First-principles data

- ordered CaCl₁.₅Br₀.₅ (space group #156): r²SCAN+D3(BJ) volume of the conventional unit cell (6 atoms) 171.7 Å³
- BaAl₂SnO₆ (space group #148): vdW-DF2 volume of the conventional unit cell (hexagonal axes, Z = 3) 457.0 Å³, volume per atom 15.23 Å³
- AlP (space group #187): GGA-PBEsol volume of the conventional unit cell (2 atoms) 32.86 Å³
- chalcopyrite CuGaS₂ (space group #122): PET-OMAD-S (machine-learned potential) volume of the conventional unit cell 292.3 Å³, number of formula units Z 4, volume per atom 18.27 Å³
- SrScAs (space group #129): GGA-PBEsol volume of the conventional unit cell (Z = 2) 167.8 Å³
- rutile SnO2 (space group P42/mnm): rigid-ion Morse (force field) volume of the conventional unit cell 71.80 Å³, number of atoms in the cell 6
- MgZn₂CdTe₄ (space group #6): AM05+U volume of the conventional unit cell 246.9 Å³, number of atoms in the cell 8, volume per atom 30.86 Å³
- Mn₂RhS₄ (space group #74): r²SCAN+rVV10 volume of the conventional unit cell 506.2 Å³, number of atoms in the cell 28